Simulation summary

According to hybrid DFT (HSE06), the (010) surface of MgSe2O5 [Pbcn] (ending in 2 O over 2 Se and MgO3, from the bulk band edges) has a surface ionization energy of 7.1 eV.